In2P2O7 (P21/c) by HSE06 -> electronic permittivity 2.99, refractive index 1.73, birefringence 0.011, reflectance below the gap 0.071, electronic polarisability 15.4 Å³ per formula unit
SrBi₂O₆ (P6₃/mcm, #193) by r2SCAN -> rms displacement along one axis at 298 K (Sr) 0.094 Å, rms displacement along one axis at 298 K (Bi) 0.081 Å, rms displacement along one axis at 298 K (O) 0.105 Å
Pd3Pt2Au (P4/mmm) by r2SCAN+SOC -> spin magnetisation 0.16 T
a-Ga–Se (19 at.% Ga and 81 at.% Se) by r2SCAN+rVV10 (remark: a learned potential made the glass; this method failed its lab check; its conductivities tend to be low) -> Allen-Feldman thermal conductivity (100 K) 0.135 W/(m K), Allen-Feldman thermal conductivity (150 K) 0.143 W/(m K), Allen-Feldman thermal conductivity (200 K) 0.146 W/(m K), Allen-Feldman thermal conductivity (250 K) 0.148 W/(m K), Allen-Feldman thermal conductivity (400 K) 0.150 W/(m K), Allen-Feldman thermal conductivity (500 K) 0.151 W/(m K)
Al4BN4Sb (R3m), at 1 GPa by MS-PBEl -> density of states within about 0.2 eV of the Fermi level 0.104 states/eV per atom
MgMo2O2(PO4)2 (P1) by r2SCAN+U and HSE06 (remark: signs depend on the cell's orientation) -> piezoelectric strain coefficient (d31) -1.4 pC/N, piezoelectric strain coefficient (d32) -1.7 pC/N, piezoelectric strain coefficient (d33) 3.6 pC/N, piezoelectric strain coefficient (d34) -3.8 pC/N, piezoelectric strain coefficient (d35) 4.2 pC/N, piezoelectric strain coefficient (d36) -4.7 pC/N
CaBi7V8O32 (P1), gap: HSE06, wavelength: 589, thickness: 500 by r2SCAN with independent particles and HSE06's gap, at long wavelengths -> long-wave refractive index by independent particles 2.43, long-wave birefringence by independent particles 0.069
HfGeSe (P4/nmm, #129), holes by HSE06+SOC -> Seebeck coefficient at 900 K (doping 1e+18 per cm³) 23 μV/K, Seebeck coefficient at 900 K (doping 1e+19 per cm³) 24 μV/K, Seebeck coefficient at 900 K (doping 1e+20 per cm³) 35 μV/K, Seebeck coefficient at 900 K (doping 1e+21 per cm³) 67 μV/K
AlN (P63mc), O migration by the interstitial mechanism, wurtzite, charge -2 by HSE06 -> migration barrier (within the (0 0 1) plane) 1.18 eV
Sr₃Tl (P4/mmm, #123) by TM -> volume 43.2 Å³ per atom
MoFe₄Rh (F4̄3m, #216) by r2SCAN -> colour CIELAB (L*) 83, colour CIELAB (a*) 2, colour CIELAB (b*) 1, colour CIELAB (C*) 2
a-YSiBAlOx (Y:Si:B:Al = 35:30:27:8) by r2SCAN+rVV10 (remark: a learned potential made the glass) -> harmonic heat capacity (100 K) 0.228 J/(g K), harmonic heat capacity (150 K) 0.351 J/(g K), harmonic heat capacity (200 K) 0.450 J/(g K), harmonic heat capacity (250 K) 0.529 J/(g K), harmonic heat capacity (300 K) 0.594 J/(g K), harmonic heat capacity (400 K) 0.690 J/(g K)
P-4m2 AlInAs2(112) [zincblende (110)] on P-4m2 InGaAs2(112) [zincblende (110)], fit 2 by r2SCAN+rVV10 -> work of separation 1.59 J/m², shortest distance across 2.47 Å, interface dipole 0.01 eV
KLiCe₂O₅ (I4/mcm, #140) by r2SCAN -> computed least direct gap 1.82 eV
Ca2PtCu2 (Immm) by r2SCAN -> shear modulus 24.5 GPa, Young's modulus 65.9 GPa, Poisson ratio 0.35, density 6.75 g/cm³, hydrostatic bulk modulus 67.7 GPa, universal anisotropy index 2.7
MgV₈O₂₀ (Pm, #6) by r2SCAN+rVV10 -> magnetisation 0.066 T, spin polarisation at Fermi level 100 %